| Compound | Space group | Case | Functional | Result |
|---|---|---|---|---|
| orthorhombic Sc7Al3 | No. 71 | - | DFT (r2SCAN) | incompressibility 70 GPa |
| orthorhombic HfSnO4 | No. 65 | under an applied pressure of 2.5 GPa | hybrid DFT (HSE06) | theoretical VBM–CBM gap 4.26 eV |
| tetragonal Fe4Ir | No. 87 | +1% [110] uniaxial strain | DFT (PBEsol) | lowest q = 0 optical phonon frequency ν_opt (minus sign if imaginary) 165.6 cm^-1 |
| trigonal Bi4As2S3 | No. 164 | - | DFT (LDA) | lowest q = 0 optical phonon frequency ν_opt (minus sign if imaginary) 24.46 cm^-1 |